| crystal | theory | remark | result |
|---|---|---|---|
| TiNb3O6(10-11) with an Au(111) overlayer | r2SCAN+rVV10 | this method failed a lab check: work of separation | interface separation energy 0.856 J m⁻² |
| hexagonal Co(0001) with a Nb(110) overlayer | r2SCAN+rVV10 | - | interface separation energy 4.62 J m⁻²; minimum interfacial distance 2.45 angstrom; ΔΦ (Nb relative to Co) -0.468 eV |
| V8N(110) with an Ir(100) overlayer | r2SCAN+rVV10 | - | interface separation energy 6.27 J m⁻²; minimum interfacial distance 2.29 angstrom; ΔΦ (Ir relative to V8N) 1.86 eV |
| Rh(001)/In2O3(110) (bixbyite type) | r2SCAN+rVV10 | this method failed a lab check: a work of adhesion's change between two substrates | work of interfacial separation per unit area 2.16 J m⁻²; interfacial work of adhesion (bounded above by 2γ of the metal) 2.16 J m⁻²; wetting angle 107 degrees |